Computed values

At the r2SCAN+rVV10 level, C3H5ClN2O (P21/c) shows a magnitude of the Cl quadrupole coupling constant of 10.1 MHz and a max. NQR freq. (Cl) of 5.14 MHz. At the DFT-r2SCAN level, Sc3N2S (P63/mmc) shows a magnitude of the S quadrupole coupling constant of 5.92 MHz and a max. NQR freq. (S) of 2.96 MHz. According to DFT-r2SCAN, GaLaNi (Pnma, orthorhombic) has a magnitude of the Ni quadrupole coupling constant of 6.68 MHz, a max. NQR freq. (Ni) of 3.36 MHz, an electric field gradient Vzz at Ga of -4.20 ×10²¹ V/m², an EFG asymmetry parameter η at the Ga site of 0.05, a magnitude of the Ga quadrupole coupling constant of 17.4 MHz and a max. NQR freq. (Ga) of 8.69 MHz. At the DFT-r2SCAN level, MnCrVS4 (Cm) shows a magnitude of the Cr quadrupole coupling constant of 7.26 MHz, a max. NQR freq. (Cr) of 3.73 MHz, an electric field gradient Vzz at V of -1.33 ×10²¹ V/m², an EFG asymmetry parameter η at the V site of 0.64, a magnitude of the V quadrupole coupling constant of 1.68 MHz and a max. NQR freq. (V) of 0.344 MHz. At the r2SCAN+rVV10 level, ClI2Sb (Imm2, orthorhombic) shows a magnitude of the I quadrupole coupling constant of 703 MHz, a max. NQR freq. (I) of 211 MHz, an electric field gradient Vzz at Cl of 22.7 ×10²¹ V/m², an EFG asymmetry parameter η at the Cl site of 0.01, a magnitude of the Cl quadrupole coupling constant of 44.9 MHz and a max. NQR freq. (Cl) of 22.4 MHz. At the DFT-r2SCAN level, ClF2Na (P6_3/mmc, hexagonal) shows a magnitude of the Cl quadrupole coupling constant of 154 MHz, a max. NQR freq. (Cl) of 77.1 MHz, an electric field gradient Vzz at F of 20.3 ×10²¹ V/m² and an EFG asymmetry parameter η at the F site of 0.00. According to DFT-r2SCAN, Ir3MnTi4 (I4/mmm, tetragonal) has a magnitude of the Mn quadrupole coupling constant of 8.55 MHz and a max. NQR freq. (Mn) of 2.57 MHz. According to r2SCAN+U, Cr4NiO8Zn (Cm, monoclinic) has a magnitude of the Ni quadrupole coupling constant of 25.9 MHz and a max. NQR freq. (Ni) of 13.0 MHz.